Computed values

formula; space group; theory; result
Gd3(BO3)2F3; C2/c; r²SCAN; "Gd RMS displacement per axis at 298 K 0.069 Å; B RMS displacement per axis at 298 K 0.072 Å; O RMS displacement per axis at 298 K 0.080 Å; F RMS displacement per axis at 298 K 0.103 Å"
YCuZrS4; Imma; r²SCAN; "Y RMS displacement per axis at 298 K 0.094 Å; Cu RMS displacement per axis at 298 K 0.119 Å; Zr RMS displacement per axis at 298 K 0.088 Å; S RMS displacement per axis at 298 K 0.089 Å"
Na2Mn3Cl8; R-3m; r²SCAN+U; "Na RMS displacement per axis at 298 K 0.163 Å; Mn RMS displacement per axis at 298 K 0.133 Å; Cl RMS displacement per axis at 298 K 0.136 Å"
beta-zirconium monosilicide; Cmcm; r²SCAN; "Zr RMS displacement per axis at 298 K 0.058 Å; Si RMS displacement per axis at 298 K 0.065 Å"
Ca4PtO6; R-3c; r²SCAN; "Ca RMS displacement per axis at 298 K 0.081 Å; Pt RMS displacement per axis at 298 K 0.055 Å; O RMS displacement per axis at 298 K 0.087 Å"
Al3O4F; Cc; r²SCAN; "Al RMS displacement per axis at 298 K 0.057 Å; O RMS displacement per axis at 298 K 0.061 Å; F RMS displacement per axis at 298 K 0.072 Å"
GaNbO4; C2/m; r²SCAN; "Ga RMS displacement per axis at 298 K 0.067 Å; Nb RMS displacement per axis at 298 K 0.060 Å; O RMS displacement per axis at 298 K 0.084 Å"
BaSr3Te4; Pm-3m; r²SCAN+rVV10; "Ba RMS displacement per axis at 298 K 0.105 Å; Sr RMS displacement per axis at 298 K 0.114 Å; Te RMS displacement per axis at 298 K 0.109 Å"
beryllium polyphosphate; P2_1/c; r²SCAN; "Be RMS displacement per axis at 298 K 0.087 Å; P RMS displacement per axis at 298 K 0.078 Å; O RMS displacement per axis at 298 K 0.105 Å"
MgNiTi2O6; R3; r²SCAN+U; "Mg RMS displacement per axis at 298 K 0.071 Å; Ni RMS displacement per axis at 298 K 0.065 Å; Ti RMS displacement per axis at 298 K 0.061 Å; O RMS displacement per axis at 298 K 0.070 Å"
KAuSe2; P4/mbm; r²SCAN+rVV10; "K RMS displacement per axis at 298 K 0.150 Å; Au RMS displacement per axis at 298 K 0.112 Å; Se RMS displacement per axis at 298 K 0.121 Å"
FeSeS; Pmn2_1; r²SCAN; "Fe RMS displacement per axis at 298 K 0.054 Å; Se RMS displacement per axis at 298 K 0.056 Å; S RMS displacement per axis at 298 K 0.059 Å"
Ba2ScAsO6; Fm-3m; r²SCAN; "Ba RMS displacement per axis at 298 K 0.065 Å; Sc RMS displacement per axis at 298 K 0.064 Å; As RMS displacement per axis at 298 K 0.050 Å; O RMS displacement per axis at 298 K 0.073 Å"
Mn2(SO4)(OH)2; C2/c; r²SCAN+U; "Mn RMS displacement per axis at 298 K 0.097 Å; H RMS displacement per axis at 298 K 0.161 Å; S RMS displacement per axis at 298 K 0.086 Å; O RMS displacement per axis at 298 K 0.108 Å"
Rb2CoSe2; Ibam; r²SCAN+rVV10; "Rb RMS displacement per axis at 298 K 0.156 Å; Co RMS displacement per axis at 298 K 0.129 Å; Se RMS displacement per axis at 298 K 0.140 Å"
dipotassium disulfide; P-62m; r²SCAN+rVV10; "K RMS displacement per axis at 298 K 0.147 Å; S RMS displacement per axis at 298 K 0.142 Å"
Ca2ZrTiO6; P2_1/c; r²SCAN; "Ca RMS displacement per axis at 298 K 0.084 Å; Zr RMS displacement per axis at 298 K 0.059 Å; Ti RMS displacement per axis at 298 K 0.063 Å; O RMS displacement per axis at 298 K 0.081 Å"
GaSiTe; R-3m; r²SCAN+rVV10; "Ga RMS displacement per axis at 298 K 0.113 Å; Si RMS displacement per axis at 298 K 0.102 Å; Te RMS displacement per axis at 298 K 0.111 Å"
SrCoOSe; P6_3mc; r²SCAN; "Sr RMS displacement per axis at 298 K 0.096 Å; Co RMS displacement per axis at 298 K 0.096 Å; O RMS displacement per axis at 298 K 0.100 Å; Se RMS displacement per axis at 298 K 0.093 Å"
Ba2OI2; Ibam; r²SCAN+rVV10; "Ba RMS displacement per axis at 298 K 0.132 Å; O RMS displacement per axis at 298 K 0.127 Å; I RMS displacement per axis at 298 K 0.148 Å"
C2H3N; Cmc21; r²SCAN+rVV10; "C RMS displacement per axis at 298 K 0.173 Å; H RMS displacement per axis at 298 K 0.243 Å; N RMS displacement per axis at 298 K 0.201 Å"
triclinic CuWO4; P-1; r²SCAN; "Cu RMS displacement per axis at 298 K 0.086 Å; W RMS displacement per axis at 298 K 0.066 Å; O RMS displacement per axis at 298 K 0.084 Å"
half-Heusler VCoSn; F-43m; r²SCAN; "V RMS displacement per axis at 298 K 0.070 Å; Co RMS displacement per axis at 298 K 0.069 Å; Sn RMS displacement per axis at 298 K 0.069 Å"